Calculated properties

Formula, Symmetry, Theory, Remark, Result
Mn3Cr2Se6, R-3, r2SCAN, -, "unit-cell volume (hexagonal axes, Z = 3) 663.3 Å³"
CrAu5, C2/m, r2SCAN, -, unit-cell volume 206.5 Å³; number of atoms in the cell 12
Mg2PdH4, No. 139, LAK, -, unit-cell volume 131.8 Å³; number of atoms in the cell 14
Sr2CoH5, I4mm, LDA, -, unit-cell volume (16 atoms) 191.9 Å³
FeAsSe, No. 14, r²SCAN+rVV10, -, unit-cell volume (12 atoms) 187.7 Å³
Sn3ZrS4Se4, No. 164, PET-OMAD-S+D3(BJ) (machine-learned potential), -, unit-cell volume (12 atoms) 267.4 Å³; volume per atom 22.28 Å³
Zn3Be6SeS8, No. 44, r²SCAN+rVV10, -, unit-cell volume 581.8 Å³; number of atoms in the cell 36
YHfPt2, No. 123, LDA, -, unit-cell volume (4 atoms) 75.18 Å³
W2IrPt, No. 47, MACE-MPA-0 (machine-learned potential), -, unit-cell volume 61.31 Å³; number of atoms in the cell 4; volume per atom 15.33 Å³
Co5Ni3Pd2, Amm2, EAM (force field), -, unit-cell volume (Z = 2) 238.8 Å³
TlBiTe2, C2/m, rev-vdW-DF2, -, unit-cell volume 289.4 Å³; number of atoms in the cell 8; volume per atom 36.18 Å³
PtAu2Cu9, P-3m1, r²SCAN+SOC, -, unit-cell volume (12 atoms) 153.5 Å³
Cs2AgCo3F12, No. 12, r²SCAN+U, -, unit-cell volume 574.2 Å³; number of formula units Z 2
MnPt6Zn5, No. 65, MACE-MPA-0 (machine-learned potential), not the ground state, unit-cell volume (Z = 2) 351.4 Å³
L12 Ni3Ge, No. 221, LDA, -, unit-cell volume 42.43 Å³; number of atoms in the cell 4
Fe3Ge, No. 221, AM05, -, unit-cell volume (Z = 1) 45.94 Å³
Mn2As (dimanganese arsenide), No. 216, PBEsol, doubtful, unit-cell volume 162.8 Å³; number of formula units Z 4
3R-molybdenum(IV) sulfide, -, GFN1-xTB (tight binding), doubtful: it relaxed to a cell whose proportions differ from the given one's by over 8%, unit-cell volume (hexagonal axes) 160.1 Å³; number of formula units Z 3
Ca3Nb2O8, R-3m, PBEsol, -, unit-cell volume (hexagonal axes) 555.8 Å³; number of formula units Z 3
antifluorite rubidium sulphide, -, WC, -, unit-cell volume 454.7 Å³; number of atoms in the cell 12
Ba2Sm2Fe4O11, No. 65, PBE+U, -, unit-cell volume (38 atoms) 493.2 Å³
FeNi3, Pmmm, PBEsol, -, unit-cell volume (4 atoms) 42.35 Å³
Ca3WO6 (tricalcium tungstate), No. 206, r2SCAN, -, unit-cell volume (Z = 8) 1095 Å³
L10 FeNi, P4/mmm, r2SCAN, -, unit-cell volume 22.31 Å³; number of atoms in the cell 2
2H delafossite CuCoO2, -, PBEsol, -, unit-cell volume 77.20 Å³; number of atoms in the cell 8; volume per atom 9.650 Å³
Ti3Pd4In2, No. 164, SevenNet-l3i5 (machine-learned potential), -, unit-cell volume 150.9 Å³; number of atoms in the cell 9
Au3InBi2, No. 63, r²SCAN+rVV10, -, unit-cell volume 580.8 Å³; number of atoms in the cell 24; volume per atom 24.20 Å³
Pb7STe6, No. 12, PET-OMAD-S (machine-learned potential), -, unit-cell volume 903.1 Å³; number of formula units Z 2
Li6UPd12, R-3, r2SCAN, -, "unit-cell volume (hexagonal axes, Z = 3) 851.0 Å³"
rock-salt calcium monotelluride, -, PBEsol, -, unit-cell volume 249.9 Å³; number of atoms in the cell 8
Mg6Si2NF, No. 225, r2SCAN, -, unit-cell volume (40 atoms) 619.0 Å³
Al3GaAs4, No. 215, PBEsol, -, unit-cell volume 183.9 Å³; number of formula units Z 1